DFT results

Formula  Space group  Functional  Remark  Net magnetic moment per formula unit [μB]
AgCu2ThCl8  P-1  r²SCAN+rVV10  -  0.00
Co3Ag3Sn2  R-3m  DFT (LDA)  another spin order may be lower  2.69
BiRhF8  P-1  r²SCAN+rVV10  -  0.00
HgCr2Se4  Fd-3m  r²SCAN+rVV10  -  6.00
Fe7Co  Im-3m  DFT-HSE06  -  21.77
GeSiP2  R3m  DFT-r2SCAN  -  0.00
VGeO4  Pmmn  DFT-HSE06  another spin order may be lower  1.00
Zn20BeS20  P1  DFT-r2SCAN  -  0.00
NiMnS2  R3m  r²SCAN+rVV10  -  0.13
2H-VS2  P63/mmc  rev-vdW-DF2  other calculations of this phase find no net moment  0.76
AgCuZnSiTe4  Pc  DFT-HSE06  -  0.00
Hf4Zr2TiCrN4  Imm2  DFT-r2SCAN  another spin order may be lower  2.08
EuZnSn  Pnma  DFT-r2SCAN  -  7.1
Mg2GeS4  Pnma  DFT-r2SCAN  -  0.00
HfMnCoRh  F-43m  DFT-r2SCAN  another spin order may be lower  5.08
NaInTe2  Ibam  DFT-HSE06  -  0.00